Simulation summary

When Sr₂CdZnO₂Se₂ (space group No. 156) is calculated with DFT-r2SCAN, the Cd-site V_zz is -10.4 ×10²¹ V/m², the Cd quadrupolar asymmetry parameter η_Q is 0.00, the Zn-site V_zz is -7.60 ×10²¹ V/m², the Zn quadrupolar asymmetry parameter η_Q is 0.00, the size of the Zn NMR quadrupolar coupling C_Q is 22.4 MHz and the highest zero-field quadrupole resonance frequency of the Zn nuclei is 6.72 MHz.

We ran DFT-r2SCAN on Hf₆CuC₄ (space group No. 63) and found that its Cu-site V_zz is -4.90 ×10²¹ V/m², its Cu quadrupolar asymmetry parameter η_Q is 0.38, its size of the Cu NMR quadrupolar coupling C_Q is 26.1 MHz and its highest zero-field quadrupole resonance frequency of the Cu nuclei is 13.3 MHz.

When Mg₂Pt₃Zn (space group No. 65) is calculated with DFT-r2SCAN, the Zn-site V_zz is -2.10 ×10²¹ V/m², the Zn quadrupolar asymmetry parameter η_Q is 0.04, the size of the Zn NMR quadrupolar coupling C_Q is 6.19 MHz and the highest zero-field quadrupole resonance frequency of the Zn nuclei is 1.86 MHz.

We ran DFT-r2SCAN on PdSO4 (space group P42/m) and found that its S-site V_zz is -1.07 ×10²¹ V/m², its S quadrupolar asymmetry parameter η_Q is 0.00, its size of the S NMR quadrupolar coupling C_Q is 1.79 MHz, its highest zero-field quadrupole resonance frequency of the S nuclei is 0.896 MHz, its O-site V_zz is 13.9 ×10²¹ V/m² and its O quadrupolar asymmetry parameter η_Q is 0.57.

When CrNi₂ (space group No. 63) is calculated with DFT-r2SCAN, the Cr-site V_zz is -0.98 ×10²¹ V/m², the Cr quadrupolar asymmetry parameter η_Q is 0.30, the size of the Cr NMR quadrupolar coupling C_Q is 3.56 MHz and the highest zero-field quadrupole resonance frequency of the Cr nuclei is 1.81 MHz.

We ran DFT-r2SCAN on YMg2Ni (space group Cmcm) and found that its Y-site V_zz is 5.39 ×10²¹ V/m², its Y quadrupolar asymmetry parameter η_Q is 0.10, its Mg-site V_zz is -1.01 ×10²¹ V/m², its Mg quadrupolar asymmetry parameter η_Q is 0.52, its size of the Mg NMR quadrupolar coupling C_Q is 4.87 MHz and its highest zero-field quadrupole resonance frequency of the Mg nuclei is 1.39 MHz.

When Mg2CuZn3 (space group P63/mmc) is calculated with DFT-r2SCAN, the Mg-site V_zz is 0.34 ×10²¹ V/m², the Mg quadrupolar asymmetry parameter η_Q is 0.00, the size of the Mg NMR quadrupolar coupling C_Q is 1.65 MHz, the highest zero-field quadrupole resonance frequency of the Mg nuclei is 0.495 MHz, the Cu-site V_zz is -2.17 ×10²¹ V/m² and the Cu quadrupolar asymmetry parameter η_Q is 0.00.

When BaFe₃Ge₂ (space group No. 194) is calculated with DFT-r2SCAN, the Ba-site V_zz is -10.7 ×10²¹ V/m², the Ba quadrupolar asymmetry parameter η_Q is 0.00, the size of the Ba NMR quadrupolar coupling C_Q is 60.9 MHz, the highest zero-field quadrupole resonance frequency of the Ba nuclei is 30.5 MHz, the Ge-site V_zz is -0.38 ×10²¹ V/m² and the Ge quadrupolar asymmetry parameter η_Q is 0.00.

We ran r2SCAN+rVV10 on BaCaF (space group P4/nmm) and found that its Ba-site V_zz is -13.2 ×10²¹ V/m², its Ba quadrupolar asymmetry parameter η_Q is 0.00, its size of the Ba NMR quadrupolar coupling C_Q is 75.5 MHz, its highest zero-field quadrupole resonance frequency of the Ba nuclei is 37.7 MHz, its Ca-site V_zz is -1.40 ×10²¹ V/m² and its Ca quadrupolar asymmetry parameter η_Q is 0.00.

When α-CrF₄ is calculated with r2SCAN+U+rVV10, the Cr-site V_zz is -6.37 ×10²¹ V/m², the Cr quadrupolar asymmetry parameter η_Q is 0.62, the size of the Cr NMR quadrupolar coupling C_Q is 23.1 MHz and the highest zero-field quadrupole resonance frequency of the Cr nuclei is 12.3 MHz.

When La₄IrGe₂ (space group No. 12) is calculated with DFT-r2SCAN, the Ge-site V_zz is 10.9 ×10²¹ V/m², the Ge quadrupolar asymmetry parameter η_Q is 0.32, the size of the Ge NMR quadrupolar coupling C_Q is 51.5 MHz and the highest zero-field quadrupole resonance frequency of the Ge nuclei is 8.52 MHz.

When NiSnF₆·6H₂O (space group No. 148) is calculated with r2SCAN+U+rVV10, the Ni-site V_zz is 0.189 ×10²¹ V/m², the Ni quadrupolar asymmetry parameter η_Q is 0.00, the size of the Ni NMR quadrupolar coupling C_Q is 0.741 MHz, the highest zero-field quadrupole resonance frequency of the Ni nuclei is 0.371 MHz, the Sn-site V_zz is 0.118 ×10²¹ V/m² and the Sn quadrupolar asymmetry parameter η_Q is 0.00.

When La₄Rh₂Pd (space group No. 122) is calculated with DFT-r2SCAN, the La-site V_zz is -5.94 ×10²¹ V/m², the La quadrupolar asymmetry parameter η_Q is 0.47, the size of the La NMR quadrupolar coupling C_Q is 29.6 MHz, the highest zero-field quadrupole resonance frequency of the La nuclei is 6.20 MHz, the Rh-site V_zz is -15.2 ×10²¹ V/m² and the Rh quadrupolar asymmetry parameter η_Q is 0.31.

When Li₄CoPtO₆ (space group No. 5) is calculated with r2SCAN+U, the Co-site V_zz is 15.0 ×10²¹ V/m², the Co quadrupolar asymmetry parameter η_Q is 0.03, the size of the Co NMR quadrupolar coupling C_Q is 153 MHz and the highest zero-field quadrupole resonance frequency of the Co nuclei is 32.7 MHz.

We ran DFT-r2SCAN on Co₂NiPt₃ (space group No. 65) and found that its Ni-site V_zz is 2.56 ×10²¹ V/m², its size of the Ni NMR quadrupolar coupling C_Q is 10.0 MHz and its highest zero-field quadrupole resonance frequency of the Ni nuclei is 5.03 MHz.

When LaNiZn (space group P-62m) is calculated with DFT-r2SCAN, the La-site V_zz is 7.98 ×10²¹ V/m², the La quadrupolar asymmetry parameter η_Q is 0.40, the size of the La NMR quadrupolar coupling C_Q is 39.8 MHz, the highest zero-field quadrupole resonance frequency of the La nuclei is 8.38 MHz, the Zn-site V_zz is 2.39 ×10²¹ V/m² and the Zn quadrupolar asymmetry parameter η_Q is 0.39.